Simulation summary

When ThAsPo3 in P4/nmm is calculated with r2SCAN+rVV10, from the optical spectrum, the plasma frequency of the conduction electrons is 5.82 eV.
We ran r2SCAN meta-GGA on HgNb2O6 in C2/m and found that its volumetric mass density is 6.52 g cm⁻³, its formation energy with respect to competing phases is 8 meV/atom and its E_coh is 5.72 eV atom⁻¹.
We ran PET-OMat-S (machine-learned potential) on Al2BP3 in P3m1 (-2.4% equibiaxial strain in (0001)) and found that its volume per atom is 17.2 A^3/atom.
When Ru3Al in Immm is calculated with LAK, the near-Fermi-level density of states (DOS, window half-width ≈ 0.2 eV) is 0.889 states/eV per atom and the mean Fermi speed is 3.270 10⁵ m/s.